DFT results

r2SCAN+U predicts that Co2 O6 Sb1 Zn1 [P1, no. 1] (calculated at 600 K) has a lattice thermal conductivity within one 100 nm grain (a) of 2.7 W/(m K), a lattice thermal conductivity within one 100 nm grain (b) of 2.8 W/(m K) and a lattice thermal conductivity within one 100 nm grain (c) of 2.4 W/(m K).
r²SCAN predicts that B2 Mg1 O6 Si1 [R-3, no. 148] (calculated at 300 K) has a lattice thermal conductivity within one 100 nm grain (a) of 20 W/(m K), a lattice thermal conductivity within one 100 nm grain (b) of 20 W/(m K) and a lattice thermal conductivity within one 100 nm grain (c) of 10 W/(m K).
r²SCAN gives Be2 Gd2 Ge1 O7 [P-421m, no. 113] (calculated at 600 K) a lattice thermal conductivity within one 100 nm grain (a) of 2.4 W/(m K), a lattice thermal conductivity within one 100 nm grain (b) of 2.4 W/(m K) and a lattice thermal conductivity within one 100 nm grain (c) of 2.2 W/(m K).
r2SCAN+rVV10 gives Al1 As1 Ga1 Sb1 [R3m, no. 160] (calculated at 600 K) a lattice thermal conductivity within one 100 nm grain (a) of 6.7 W/(m K), a lattice thermal conductivity within one 100 nm grain (b) of 6.7 W/(m K) and a lattice thermal conductivity within one 100 nm grain (c) of 5.9 W/(m K).
r2SCAN+U gives Ca3 Co1 O6 Sc1 [R-3c, no. 167] (calculated at 600 K) a lattice thermal conductivity within one 100 nm grain (a) of 3.0 W/(m K), a lattice thermal conductivity within one 100 nm grain (b) of 3.0 W/(m K) and a lattice thermal conductivity within one 100 nm grain (c) of 6.3 W/(m K).
r²SCAN predicts that beryllium diphosphide [P41212, no. 92] (calculated at 600 K) has a lattice thermal conductivity within one 100 nm grain (a) of 12 W/(m K), a lattice thermal conductivity within one 100 nm grain (b) of 12 W/(m K) and a lattice thermal conductivity within one 100 nm grain (c) of 7.2 W/(m K).
r2SCAN+U predicts that F8 In2 Mn1 [C2/m, no. 12] (calculated at 300 K) has a lattice thermal conductivity within one 100 nm grain (a) of 2.8 W/(m K), a lattice thermal conductivity within one 100 nm grain (b) of 2.2 W/(m K) and a lattice thermal conductivity within one 100 nm grain (c) of 1.8 W/(m K).
r²SCAN predicts that Cu1 P1 Pt1 S2 [Cmc21, no. 36] (calculated at 600 K) has a lattice thermal conductivity within one 100 nm grain (a) of 5.7 W/(m K), a lattice thermal conductivity within one 100 nm grain (b) of 1.6 W/(m K) and a lattice thermal conductivity within one 100 nm grain (c) of 4.2 W/(m K).